* C16 NiZr₂ in No. 140: rev-vdW-DF2 a-axis length 6.461 Å, lattice parameter c 5.183 Å [experiment: a = 6.47, c = 5.24 Å (CuAl2 type, X-ray diffraction)]
* In2BiAs in I-42d: r2SCAN+rVV10 N(EF) with SOC 0.004 per eV per atom
* ZnAlF6 in R-3: r²SCAN ωp 0.80 eV, root-mean-square Fermi velocity 0.49 ×10⁵ m/s, ρλ 42.6 ×10⁻¹⁶ Ω m², min. plasma freq. 0.73 eV, maximum Drude plasma frequency 0.83 eV, resistivity scaling figure of merit ρλ for the best axis 40.8 ×10⁻¹⁶ Ω m²
* AlGaAu₃Ba in No. 63: r²SCAN ωp 4.04 eV, root-mean-square Fermi velocity 6.16 ×10⁵ m/s, ρλ 19.9 ×10⁻¹⁶ Ω m², min. plasma freq. 3.70 eV, maximum Drude plasma frequency 4.31 eV, resistivity scaling figure of merit ρλ for the best axis 18.5 ×10⁻¹⁶ Ω m²
* InMg₂AgTe₄ in No. 121: r2SCAN+rVV10 ρ 4.86 g/cm^3, formation energy with respect to competing phases 9 meV atom⁻¹, cohesive energy of the solid 3.10 eV per atom
* AlInSb₂ in No. 156, under biaxial strain of +4.5% in the (112̄0) plane, other dimensions fixed: mTASK calculated lowest direct band-gap energy E_dir 0.548 eV
* Al₂Te₅ in No. 15: rVV10 formation enthalpy -0.3 eV per atom
* orthorhombic FeMnP in No. 62: r²SCAN net spin moment 1.3 Bohr magnetons per atom